AgGaGeS<sub>4</sub> in No. 82 by HSE -> unit-cell volume 323.5 Å³, number of atoms in the cell 14
ordered Cd<sub>0.5</sub>Hg<sub>0.5</sub>Se in No. 115 by r2SCAN+D3(BJ) -> unit cell volume (4 atoms) 115.3 Å³, volume per atom 28.82 Å³
Sr<sub>27</sub>Se<sub>20</sub>S<sub>6</sub> in No. 225 by r2SCANh -> volume of the conventional unit cell (Z = 4) 6504 Å³
HfZrAuN (hafnium zirconium gold nitride) in No. 63 by r²SCAN -> cell volume (16 atoms) 252.2 Å³
ordered GeMgS<sub>1.5</sub>Te<sub>0.5</sub> in No. 8 by HSE -> volume of the unit cell 345.5 Å³, number of atoms in the cell 16
antifluorite Li<sub>2</sub>Te in No. 225 by HSE -> volume of the unit cell (Z = 4) 272.2 Å³
ordered Hf<sub>0.5</sub>Ti<sub>0.5</sub>MoN<sub>2</sub> in No. 12 by r²SCAN -> unit cell volume (16 atoms) 166.9 Å³, volume per atom 10.43 Å³
D023 TiAl<sub>3</sub> in No. 139 by GGA-PBEsol -> cell volume V 247.5 Å³, number of formula units Z 4
Sr2Ti2O5 in Pmmm by r²SCAN -> unit-cell volume 119.6 Å³, number of formula units Z 1, volume per atom 13.29 Å³
MgNb<sub>2</sub>O<sub>6</sub> (magnesium niobium oxide) in No. 12 by GGA-PBEsol -> unit cell volume (18 atoms) 221.8 Å³, volume per atom 12.32 Å³
ThP<sub>2</sub>O<sub>6</sub>F<sub>2</sub> in No. 164 by r2SCAN+rVV10 -> unit cell volume 153.7 Å³, number of formula units Z 1
TaTiRu<sub>2</sub> intermetallic in No. 123 by GGA-PBEsol -> volume of the unit cell (4 atoms) 59.01 Å³
C49 TiSi2 in Cmcm by GGA-PBE -> unit cell volume (Z = 4) 172.1 Å³
Ta2HfC2Si in I4mm by HISS -> unit cell volume (12 atoms) 172.3 Å³
PbCd<sub>2</sub>ZnSe<sub>4</sub> (lead cadmium zinc selenide) in No. 8 by PET-MAD-S 1.6 (machine-learned potential) -> conventional cell volume (Z = 2) 461.0 Å³
ReCoSr₂O₆ in P2₁/c by r²SCAN (remark: not the ground state) -> unit cell volume 244.1 Å³, number of formula units Z 2